Calculated properties

r²SCAN run on ZnCu₃ErBa (P3m1, no. 156) (remark: 4f moments left out) finished: net moment per formula unit = 0.00 μB